First-principles data

crystal  space group  system  method  specific surface energy [J/m^2]
TeO3  R-3c  (11-26) surface  r2SCAN  1.34